Simulation summary

RbPb (space group I4$_1$/acd, no. 142) was studied in r2SCAN+rVV10, where its magnetic moment equals 0.00 μB per formula unit. Na4TlBr5 (space group I4/m) was studied in r2SCAN+rVV10, where its magnetic moment equals 0.00 μB per formula unit. Y$_2$Fe$_3$Ir$_2$B$_4$ (space group Fmmm, no. 69) was studied in r²SCAN, where its magnetic moment equals 0.00 μB per formula unit. Nb2MoO3 (space group P4/mmm) was studied in r2SCAN+U, where its magnetic moment equals 0.00 μB per formula unit. TaNbTiVSe$_8$ (space group P-1, no. 2) was studied in GGA-PBEsol (remark: another spin order may be lower), where its magnetic moment equals 2.11 μB per formula unit. Within r²SCAN, Ti3NiH4 (space group P4/mmm) is found to have a magnetic moment of 1.05 μB per formula unit. MnGa4 (space group Im-3m) was studied in MS2, where its magnetic moment equals 0.00 μB per formula unit. Cs$_3$SbCl$_7$ (space group P4/mbm, no. 127) was studied in r2SCAN+rVV10, where its magnetic moment equals 0.00 μB per formula unit.